Computed values

## spinel cadmium ferrite
DFT-PBE results
E_form: -1.1 eV/atom
experiment: formation enthalpy = -1065 kJ/mol (298 K)

## RbHg₃Br₇ (C2/m)
r2SCAN+rVV10 results
E_hull: 24 meV/atom
atomisation energy per atom: 2.02 eV/atom
calculated density: 5.93 g/cc
E_form (SOC): -0.792 eV/atom

## GaBP2 (P3m1), -1% uniaxial strain along [1-100]
MS-PBEl results
strain energy per atom: 1.166 meV/atom
uniaxial stress (tension positive): -2.279 GPa

## ScN(100) [Fm3̄m]/SiC₂N₄(110) [Pn3̄m] interface
r2SCAN+rVV10 with HSE06 band edges results
valence band lineup (ScN measured from SiC₂N₄): 1.88 eV
conduction band lineup (ScN measured from SiC₂N₄): -2.76 eV